DFT results

r2SCAN meta-GGA predicts that Ga2CdPt2Li [P-3m1] has a resistivity × MFP, worst axis of 12.5 ×10⁻¹⁶ Ω m².
r2SCAN meta-GGA gives InPt2Mg8 [C2/m] a resistivity × MFP, worst axis of 22.0 ×10⁻¹⁶ Ω m².
r2SCAN meta-GGA gives ZrTiAu6 [C2/m] a resistivity × MFP, worst axis of 24.2 ×10⁻¹⁶ Ω m².
r2SCAN meta-GGA predicts that NiMg2 [I4/mmm] has a resistivity × MFP, worst axis of 12.6 ×10⁻¹⁶ Ω m² and a spin polarisation of the current of 52 %.